| Crystal | Symmetry | System | Theory | Remark | Result |
|---|---|---|---|---|---|
| Zn2MoWS8 | P2 | - | PBEsol+DMFT | - | Sommerfeld coefficient γ 1.54 mJ/(mol K²) |
| ZnPdRhCa2 | Imm2 | - | r2SCAN meta-GGA | - | energy above the hull (EAH) 0.0 meV atom⁻¹; cohesive energy Ec 3.65 eV atom⁻¹; DOS at EF 0.35 per eV per atom; bare Sommerfeld coefficient 4.10 mJ/(mol K²); density 5.72 g/cc |
| RhLaSr3O6 | R-3c | - | r2SCAN meta-GGA | - | constant-volume heat capacity at 50 K 45 J/(mol K); constant-volume heat capacity at 100 K 116 J/(mol K); constant-volume heat capacity at 200 K 198 J/(mol K); constant-volume heat capacity at 298 K 233 J/(mol K); constant-volume heat capacity at 600 K 263 J/(mol K); constant-volume heat capacity at 1000 K 270 J/(mol K) |
| CaK2AtO6 | Fm-3m | - | r2SCAN meta-GGA | - | energy above the hull (EAH) 74 meV atom⁻¹; DOS at EF 0.54 per eV per atom; bare Sommerfeld coefficient 12.6 mJ/(mol K²); density 4.53 g/cc; energy of formation including the spin-orbit interaction -1.270 eV atom⁻¹ |
| Al3CuScY2Ge2 | Amm2 | - | r2SCAN meta-GGA | - | energy above the hull (EAH) 7 meV atom⁻¹; cohesive energy Ec 4.56 eV atom⁻¹; DOS at EF 0.40 per eV per atom; bare Sommerfeld coefficient 8.37 mJ/(mol K²); density 5.03 g/cc |
| Ni2LuMgP2 | P-3m1 | - | PBEsol+DMFT | - | Sommerfeld coefficient γ 5.010 mJ/(mol K²) |
| La3NiC4 | C2/m | - | r2SCAN meta-GGA | - | energy above the hull (EAH) 6 meV atom⁻¹; cohesive energy Ec 6.17 eV atom⁻¹; DOS at EF 0.54 per eV per atom; bare Sommerfeld coefficient 10.16 mJ/(mol K²); density 6.29 g/cc |
| VAg3Se4 | Imm2 | - | PBEsol+DMFT | - | Sommerfeld coefficient γ 12.432 mJ/(mol K²) |
| Lu2SbTe | P4/mmm | - | DFT (PBEsol) | - | lowest ω_opt(Γ) (< 0 if imaginary) 32.75 cm^-1; isotropically averaged linear thermal expansion coefficient (TEC) at 300 K 11.88 ppm/K; CTE perpendicular to c at 300 K 12.25 ppm/K; linear thermal expansion coefficient parallel to the c axis at 300 K 11.12 ppm/K; Grüneisen parameter at 300 K 1.669; heat capacity Cp at 300 K 100.08 J/(mol K) |
| FeAl6 IMC | - | - | r2SCAN meta-GGA | - | relative volume change upon formation from the pure elements -4.32 %; formation energy -87.08 kJ/mol; decomposition energy (compound minus competing phases) -8.75 kJ/mol; Young's modulus E 168.600 GPa; bulk modulus 118.3 GPa; elastic shear modulus 66.8 GPa |
| RuNi8Te8 | Fm-3m | - | r2SCAN meta-GGA | - | energy above the hull (EAH) 0.0 meV atom⁻¹; cohesive energy Ec 3.85 eV atom⁻¹; DOS at EF 0.67 per eV per atom; bare Sommerfeld coefficient 27.0 mJ/(mol K²); density 7.68 g/cc; energy of formation including the spin-orbit interaction -0.209 eV atom⁻¹ |
| Pd8La3Sr | R3m | - | r2SCAN meta-GGA | - | energy above the hull (EAH) 36 meV atom⁻¹; cohesive energy Ec 4.64 eV atom⁻¹; DOS at EF 0.45 per eV per atom; bare Sommerfeld coefficient 12.7 mJ/(mol K²); density 9.37 g/cc |
| AgCsBr2 | Cmcm | - | r2SCAN+rVV10 | - | constant-volume heat capacity at 50 K 68.0 J/(mol K); constant-volume heat capacity at 100 K 88.8 J/(mol K); constant-volume heat capacity at 200 K 96.8 J/(mol K); constant-volume heat capacity at 298 K 98.4 J/(mol K); constant-volume heat capacity at 600 K 99.6 J/(mol K); constant-volume heat capacity at 1000 K 99.6 J/(mol K) |
| double perovskite La2LiSbO6 | - | - | r2SCAN meta-GGA | - | constant-volume heat capacity at 50 K 35 J/(mol K); constant-volume heat capacity at 100 K 88 J/(mol K); constant-volume heat capacity at 200 K 162 J/(mol K); constant-volume heat capacity at 298 K 199 J/(mol K); constant-volume heat capacity at 600 K 234 J/(mol K); constant-volume heat capacity at 1000 K 244 J/(mol K) |
| AuBi3O7 | C2221 | - | r2SCAN meta-GGA | - | energy above the hull (EAH) 115 meV atom⁻¹; cohesive energy Ec 3.58 eV atom⁻¹; DOS at EF 0.15 per eV per atom; bare Sommerfeld coefficient 3.8 mJ/(mol K²); density 9.73 g/cc; energy of formation including the spin-orbit interaction -0.719 eV atom⁻¹ |
| Cu2Pt9Pd | P4/mmm | - | r2SCAN meta-GGA | - | energy above the hull (EAH) 0.0 meV atom⁻¹; cohesive energy Ec 5.36 eV atom⁻¹; DOS at EF 0.89 per eV per atom; bare Sommerfeld coefficient 25.1 mJ/(mol K²); density 18.77 g/cc; energy of formation including the spin-orbit interaction -0.096 eV atom⁻¹ |
| V5Sb | Cmmm | - | r2SCAN meta-GGA | - | energy above the hull (EAH) 83 meV atom⁻¹; cohesive energy Ec 4.42 eV atom⁻¹; DOS at EF 0.73 per eV per atom; bare Sommerfeld coefficient 10.32 mJ/(mol K²); density 7.19 g/cc; energy of formation including the spin-orbit interaction -0.101 eV atom⁻¹ |
| Nb2SeS2 | C2221 | - | PET-OMat, harmonic, at constant volume, on a structure that the potential relaxed and DFT didn't | - | harmonic heat capacity at 298 K by a learned potential 111.0 J/(mol K) |
| melt-quenched amorphous In37.4Zn3.3O59.3 | - | - | r2SCAN+rVV10 | a learned potential made the glass | vibrational contribution to the entropy at 300 K 2.75 k_B per atom; zero-point vibrational energy (ZPVE) 59.1 meV atom⁻¹ |
| Ru5Ir4 | I4/mmm | (100) surface, 8.0 Å film | PBEsol+DMFT | - | Sommerfeld coefficient γ 39.114 mJ/(mol K²) |
| VMn2O5 | C2/m | - | harmonic phonons (r2SCAN+U, with PBEsol+U's Born charges) | - | upper limit over lower limit of the lowest-frequency gap in the r2SCAN+U phonon spectrum (set to 1 without a gap) 1.24; zero-point energy (r2SCAN+U) 68.9 meV atom⁻¹; lattice vibrational entropy at 298 K from r²SCAN+U harmonic phonons 159.2 J/(mol K); harmonic lattice specific heat at T = 298 K at the r²SCAN+U level 150.4 J/(mol K) |
| Ag2Br13 | P-1 | - | r2SCAN+rVV10 | - | cohesive energy Ec 1.79 eV atom⁻¹; DOS at EF 0.32 per eV per atom; bare Sommerfeld coefficient 11.4 mJ/(mol K²); density 4.75 g/cc |
| Zn2Ni3Y3N2 | R-3m | - | PBEsol+DMFT | - | Sommerfeld coefficient γ 12.27 mJ/(mol K²) |
| GaNi4Pt4 | I4/mmm | - | PBEsol+DMFT | - | Sommerfeld coefficient γ 53.757 mJ/(mol K²) |
| Al9Ni3Si | P63/mmc | - | r2SCAN meta-GGA | - | energy above the hull (EAH) 75 meV atom⁻¹; cohesive energy Ec 4.23 eV atom⁻¹; DOS at EF 0.36 per eV per atom; bare Sommerfeld coefficient 10.9 mJ/(mol K²); density 4.13 g/cc |
| Al4Fe3Mn2 | P-3m1 | - | r2SCAN+DMFT at 600 K with a fixed double counting | - | magnetic-ion contribution to the states at the poorer edge of the DMFT gap (0 if there is no gap or a wide band sets it) 0.00 %; electronic heat capacity coefficient by DMFT 132.48 mJ/(mol K²) |
| Nb5Ir | Cmmm | - | r2SCAN meta-GGA | - | energy above the hull (EAH) 55 meV atom⁻¹; cohesive energy Ec 6.82 eV atom⁻¹; DOS at EF 0.71 per eV per atom; bare Sommerfeld coefficient 10.02 mJ/(mol K²); density 10.55 g/cc; energy of formation including the spin-orbit interaction -0.276 eV atom⁻¹ |
| Ni6AgAl | P4/mmm | - | r2SCAN meta-GGA | - | energy above the hull (EAH) 151 meV atom⁻¹; cohesive energy Ec 4.36 eV atom⁻¹; DOS at EF 0.71 per eV per atom; bare Sommerfeld coefficient 13.44 mJ/(mol K²); density 8.74 g/cc |
| palladium(II) hexafluoropalladate(IV) (PdF3) | P321 | - | PBEsol+DMFT | - | Sommerfeld coefficient γ 14.112 mJ/(mol K²) |
| Er2(C2O4)(HPO3)2·4H2O | P-1 | - | r2SCAN meta-GGA | - | vibrational entropy S_vib at T = 50 K 39 J/(mol K); vibrational entropy S_vib at T = 100 K 129 J/(mol K); vibrational entropy S_vib at T = 200 K 303 J/(mol K); vibrational entropy S_vib at T = 298 K 447 J/(mol K); vibrational entropy S_vib at T = 600 K 783 J/(mol K); vibrational entropy S_vib at T = 1000 K 1086 J/(mol K) |
| Co3Pt5 | P4/mmm | - | PBEsol+DMFT | - | Sommerfeld coefficient γ 131.60 mJ/(mol K²) |
| Pt3CuAl | Cmcm | - | r2SCAN meta-GGA | - | energy above the hull (EAH) 12 meV atom⁻¹; cohesive energy Ec 5.53 eV atom⁻¹; DOS at EF 0.38 per eV per atom; bare Sommerfeld coefficient 4.50 mJ/(mol K²); density 15.96 g/cc; energy of formation including the spin-orbit interaction -0.597 eV atom⁻¹ |